When LaBiOS2 (space group P4/nmm) is calculated with r2SCAN+rVV10 (remark: has imaginary modes), the softest phonon mode frequency (negative if unstable) is -74 cm-1, the max. phonon frequency is 549 cm-1 and the maximum longitudinal phonon frequency at the Gamma point is 549 cm-1.
We ran r2SCAN+rVV10 on Sr(001) on SrMoO₄(001) and found that its interfacial spacing d is 1.68 Å.
We ran r2SCAN on amorphous Fe₅₉W₁₁Nb₇P₂₃ alloy (at.%) (remark: a learned potential made the glass) and found that its phonon heat capacity C_v(100 K) in the harmonic approximation is 0.196 kJ/(kg K), its phonon heat capacity C_v(150 K) in the harmonic approximation is 0.265 kJ/(kg K), its phonon heat capacity C_v(200 K) in the harmonic approximation is 0.303 kJ/(kg K), its phonon heat capacity C_v(250 K) in the harmonic approximation is 0.325 kJ/(kg K), its phonon heat capacity C_v(300 K) in the harmonic approximation is 0.338 kJ/(kg K) and its phonon heat capacity C_v(400 K) in the harmonic approximation is 0.353 kJ/(kg K).
We ran r2SCAN on hexagonal H7 Sr3 Tc1 (space group P6₃/mmc) and found that its nearest-neighbour bond length d(Tc–H) is 1.80 Å and its nearest-neighbour bond length d(Sr–H) is 2.42 Å.
We ran HSE06 on a F substitutional on O (F_O) in monoclinic Ba1 Ga2 Ge2 O8 (space group P2₁/c) (Wyckoff 4e, x = 0.43, y = 0.19, z = 0.57) and found that its (1+/1−) level relative to the valence band maximum is 4.10 eV and its (1+/1−) level's depth below the conduction band minimum is 1.22 eV.
When a-(ZnO)₀.₆₅₃(HfO₂)₀.₂₉₅(Al₂O₃)₀.₀₅₃ is calculated with r2SCAN+rVV10 (remark: a learned potential made the glass), the mass density (ρ) is 6.685 g/cm3, the Young's modulus (Y) is 116.112 GPa, the average cation coordination number is 4.788, the average bond distance is 2.011 Å and the formation energy relative to the pure elements is -2.490 eV per atom.
When cubic Ga1 Ge1 Nb6 (space group Pm3̄) is calculated with MS2, the electronic density of states near the Fermi level (within about 0.4 eV) is 1.150 states/eV per atom.
When the (100) surface of Pr5B2C5 (space group P4/ncc) (ending in Pr over C and B) is calculated with r2SCAN, the Pr surface-atom displacement along the outward normal, referenced to the slab center is -0.18 Å.
When tetragonal Bi2 Cd1 U1 (space group P4/mmm) is calculated with r2SCAN+rVV10, the density of states at the Fermi energy is 0.79 per eV per atom.
When CuAgHgSnSe2Te2 (space group C2) is calculated with HSE06, the mean atomic volume is 29.3 Å³/atom.
When a Cd substitutional on Ta (Cd_Ta) in a-O₇₁.₄₃Ta₂₈.₅₇ is calculated with HSE06 (remark: this method failed its lab check; a learned potential made the glass), the SD of the (-1/-2) level above E_V over sites is 0.41 eV, the SD of the (-2/-3) level above E_V over sites is 0.18 eV and the SD of the (-1/-3) level above E_V over sites is 0.20 eV.
We ran r2SCAN, with faces that a learned potential relaxed and DFT didn't on palmierite-type strontium orthovanadate (face: (0 0 1)) and found that its 5 nm particle formation energy from slabs optimized with a machine learning potential rather than DFT is -3.036 eV per atom.
We ran HSEsol on Mg2CdSe3 (space group Cc) and found that its electronic contribution to the dielectric constant is 4.80, its lowest zone-centre optical mode frequency is 44 cm-1 and its highest phonon frequency at Γ with the non-analytical term correction is 328 cm-1.
We ran r2SCAN+rVV10 on monoclinic Cs1 I6 Na3 Rb2 (space group C2/m) and found that its energy above the convex hull is 32 meV per atom, its cohesive energy is 2.79 eV per atom, its calculated density is 3.81 g/cm3 and its SOC-corrected formation energy is -1.560 eV per atom.
When Zr2AuSb3 (space group P-4m2) is calculated with r2SCAN, the calculated E_g is 0.00 eV.
When orthorhombic Li1 P1 S4 Tl2 (space group Fddd) is calculated with r2SCAN+rVV10, the mean atomic volume is 24.9 Å³/atom.
When a MgCl₂/CdPSe₃ heterobilayer is calculated with r2SCAN+rVV10 with HSE06 band edges (remark: this method failed a lab check: barrier for holes), the valence band discontinuity ΔE_v (positive if higher in CdPSe₃) is 3.00 eV.
When orthorhombic Ag1 Y2 (space group Pnma) is calculated with r2SCAN, the real part of the dielectric function at 633 nm is -2.6 and the imaginary permittivity ε″ at 633 nm is 15.
When HgCr2S4 (space group Fd-3m) (at 300 K) is calculated with r2SCAN, the median mean free path of heat-carrying phonons is 17 nm, the median heat-carrier speed is 2.2 km/s and the τ_median of heat-conducting phonons is 11 ps.
When Te on the Sb site (Te_Sb) in monoclinic Bi1 Sb1 Te3 (space group P2/m) is calculated with r2SCAN+rVV10 with HSE06 band edges (remark: further charges may be stable), the (1+/1−) level relative to the valence band maximum is 0.40 eV and the (1+/1−) level's depth below the conduction band minimum is 0.23 eV.
When monoclinic Nb4 Pd1 (space group C2/m) is calculated with r2SCAN, the Nb 4d projected DOS at the Fermi level (states/eV per Nb atom) is 0.85 and the Pd 4d projected DOS at the Fermi level (states/eV per Pd atom) is 0.40.
When monoclinic Br1 Cd3 Cl2 Sb1 (space group Pm) is calculated with PBEsol, the mean atomic volume is 33.1 Å³/atom.
When monoclinic Fe2 O8 P2 Sr1 (space group P2₁/c) is calculated with r2SCAN+U, the Bader volume averaged over Sr sites is 17.0 Å³, the Bader volume averaged over Fe sites is 10.3 Å³, the Bader volume averaged over P sites is 2.8 Å³ and the Bader volume averaged over O sites is 14.6 Å³.
When hexagonal Ga3 Rh1 Sr2 (space group P6₃/mmc) is calculated with r2SCAN, the modulus of rigidity is 38.6 GPa, the Young's modulus (Y) is 94.8 GPa, the Poisson's ratio is 0.23, the calculated density is 6.31 g/cm3, the hydrostatic bulk modulus is 54.5 GPa and the Ranganathan–Ostoja-Starzewski anisotropy index is 0.42.